Computed values

- ZrAsSe (Immm): r2SCAN meta-GGA position of the reflectivity dip 440 nm, reflectivity at the dip wavelength 41 %